DFT results

| Compound | Symmetry | Method | Wavelength of the reflectance dip [nm] | R_min at the reflectivity dip [%] |
|---|---|---|---|---|
| Sr₂Pd₃Bi₄ | I4/mmm | r2SCAN+rVV10 | 480 | 31 |
| TiPdAu₄ | C2/m | r²SCAN | 550 | 57 |
| Sc₆PdAs₂S₃ | C2/m | r²SCAN | 400 | 30 |
| Y₃Zr₃TaN₈ | R3̄m | r²SCAN | 650 | 5 |